First-principles data

hexagonal ReB2 (P63/mmc) | WC | calculated electronic band gap 0.00 eV
Ti2CuAl (P4/mmm), +0.5% biaxial strain in the (001) plane | DFT (PBEsol) | DOS within ~0.2 eV of EF 0.974 states/eV per atom
RbNa2 (P-3m1) | AM05 | DOS within ~0.4 eV of EF 0.605 states/eV per atom
VCoGe (Pnma) | r2SCAN meta-GGA | mass per unit volume 7.81 g/cc | cohesive energy of the solid 4.70 eV per atom